r2SCAN with HSE06 band edges predicts that the point defect Zn_i in brannerite-type ZnV2O6 (under the most favorable growth conditions for the defect) (remark: further charges may be stable) has a formation energy with Fermi level at valence band top (charge +2) of -3.09 eV and a formation energy with Fermi level at valence band top (charge +1) of -0.59 eV.
r²SCAN predicts that Sc2AgAu2Zn3 (space group P-4m2) has a field gradient Vzz (Sc) of -0.53 ×10²¹ V/m², a field gradient's asymmetry (Sc) of 0.71, a quadrupole coupling size (Sc) of 2.81 MHz and a highest NQR line (Sc) of 0.570 MHz.
r²SCAN gives KTlLa4O4Te3 (space group C2/m) a bulk modulus of 40 GPa.
r²SCAN predicts that 119Sn Mössbauer spectroscopy of Sr2ZnSn3 (space group Cm) has a mean isomer shift against CaSnO3 or SnO2 of 1.99 mm/s.